First-principles data

La₂RhGe (No. 38) by PET-OMat-S (machine-learned potential) -> lowest zone-centre optic mode frequency (negative when imaginary) 53.83 1/cm
KNbO₃ (potassium niobate) (No. 99) by LDA -> lowest zone-centre optic mode frequency (negative when imaginary) -88.76 1/cm, ε∞ (isotropic average) 6.007, long-wavelength index of refraction (isotropic average) 2.451, Δn (ne − no) -0.138 [experiment: KNbO3 (Amm2): electronic permittivity = 4.69, refractive index = 2.23; KNbO3 (orthorhombic, Amm2): size of the birefringence = 0.1789 (single crystal, at 532 nm)]
AgZn₂GaO₄ (No. 121) by r²SCAN -> lowest zone-centre optic mode frequency (negative when imaginary) 68.09 1/cm
TiAu₅ (No. 65) by r²SCAN -> lowest zone-centre optic mode frequency (negative when imaginary) 50.18 1/cm
CAtN (No. 160) by rVV10 -> lowest zone-centre optic mode frequency (negative when imaginary) 162.0 1/cm
Ti₂V₂Mn (No. 139) by GGA-PBEsol -> lowest zone-centre optic mode frequency (negative when imaginary) 80.49 1/cm
Be₂C₃ (No. 58), uniaxial strain ∥ [010]: +3.6% by GGA-PBEsol -> lowest zone-centre optic mode frequency (negative when imaginary) 245.8 1/cm, ε∞ (isotropic average) 7.609, long-wavelength index of refraction (isotropic average) 2.758
VMo₅ (No. 65) by HSE03 -> lowest zone-centre optic mode frequency (negative when imaginary) 179.0 1/cm
PtAg₃ (No. 221), uniaxial strain ∥ [001]: -1% by EAM (force field) -> lowest zone-centre optic mode frequency (negative when imaginary) 101.6 1/cm
Pb2CaAsBr2Cl (P4/mmm), on the lattice of Pb2CaSbBr2Cl by GGA-PBEsol -> lowest zone-centre optic mode frequency (negative when imaginary) -66.38 1/cm
Pb₃Si₂C₃ (No. 42) by HSE -> lowest zone-centre optic mode frequency (negative when imaginary) -158.2 1/cm
Mn₂Pb₃Se₂Te₃ (No. 160) by r²SCAN (remark: not the ground state) -> lowest zone-centre optic mode frequency (negative when imaginary) 33.18 1/cm
BaIrF6 (R-3m) by SevenNet-l3i5 (machine-learned potential) -> lowest zone-centre optic mode frequency (negative when imaginary) 11.91 1/cm
Ba₃In₂As₃P (No. 5), P = 4 GPa by HSE -> lowest zone-centre optic mode frequency (negative when imaginary) 46.21 1/cm
PtNi₂Si₂ (No. 127) by MACE-MPA-0 (machine-learned potential) -> lowest zone-centre optic mode frequency (negative when imaginary) 33.44 1/cm
Ga₅PAs₂Sb₂ (No. 160) by GGA-PBEsol -> lowest zone-centre optic mode frequency (negative when imaginary) 35.05 1/cm, average lattice thermal conductivity at 300 K 16.36 W/(m·K), lattice thermal conductivity perpendicular to the c axis at 300 K 18.66 W/(m·K), directionally averaged lattice thermal conductivity at 300 K without isotope scattering 16.67 W/(m·K)
LaPtGe2Sn (I4mm) by rev-vdW-DF2 -> lowest zone-centre optic mode frequency (negative when imaginary) 47.88 1/cm
Au₄Pd₃ (No. 139) by EAM (force field) -> lowest zone-centre optic mode frequency (negative when imaginary) 40.09 1/cm
AsOF (No. 2), P = 4 GPa by r2SCAN+D3(BJ) -> lowest zone-centre optic mode frequency (negative when imaginary) -263.4 1/cm
La₃YO₆ (No. 156) by r²SCAN -> lowest zone-centre optic mode frequency (negative when imaginary) 65.19 1/cm, average lattice thermal conductivity at 300 K 2.621 W/(m·K), lattice thermal conductivity perpendicular to the c axis at 300 K 2.711 W/(m·K), κL,c(300 K) 2.440 W/(m·K), directionally averaged lattice thermal conductivity at 300 K without isotope scattering 2.621 W/(m·K)
CuGaCl₄ (No. 82) by WC -> lowest zone-centre optic mode frequency (negative when imaginary) 57.07 1/cm
K₄AuI₂Cl (No. 10) by GGA-PBEsol -> lowest zone-centre optic mode frequency (negative when imaginary) 27.63 1/cm, ε∞ (isotropic average) 3.088, long-wavelength index of refraction (isotropic average) 1.757
HfTiGeSi₃ (No. 5) by GGA-PBEsol -> lowest zone-centre optic mode frequency (negative when imaginary) 127.8 1/cm, λ 0.322, average distance an electron travels between collisions at 300 K 11.07 nm
Pb₇Bi₃O₂ (No. 139) by r²SCAN -> lowest zone-centre optic mode frequency (negative when imaginary) -74.85 1/cm
ordered ScAs₀.₅Sb₀.₅ (No. 123) by MACE-MPA-0 (machine-learned potential) -> lowest zone-centre optic mode frequency (negative when imaginary) 73.97 1/cm
C54 titanium disilicide (No. 70), (001) in-plane biaxial strain of -3.6% by GGA-PBEsol -> lowest zone-centre optic mode frequency (negative when imaginary) 200.9 1/cm
Cu5PS4Cl2 (Amm2) by MACE-MPA-0 (machine-learned potential) -> lowest zone-centre optic mode frequency (negative when imaginary) -41.60 1/cm
TaNbVN₃ (No. 174) by GGA-PBEsol -> lowest zone-centre optic mode frequency (negative when imaginary) 189.9 1/cm, 300 K lattice-scattering resistivity in the basal plane 20.53 micro-ohm cm, e-ph resistivity at 300 K (I ∥ c) 27.13 micro-ohm cm, λ 0.187, average distance an electron travels between collisions at 300 K 14.01 nm
1T-TiS2 (P-3m1) by r2SCAN+D3(BJ) -> lowest zone-centre optic mode frequency (negative when imaginary) 138.0 1/cm
CdAl₂GeN₄ (No. 121) by N12 -> lowest zone-centre optic mode frequency (negative when imaginary) 152.1 1/cm, ε∞ (isotropic average) 5.393, long-wavelength index of refraction (isotropic average) 2.322, Δn (ne − no) -0.011
TaCoRh (C2/m), -1.5% biaxial strain in the (001) plane, other dimensions held by PET-OMat-S (machine-learned potential) -> lowest zone-centre optic mode frequency (negative when imaginary) 107.8 1/cm
TiNb5N6 (P-62m) by PET-OMat-S (machine-learned potential) -> lowest zone-centre optic mode frequency (negative when imaginary) 182.1 1/cm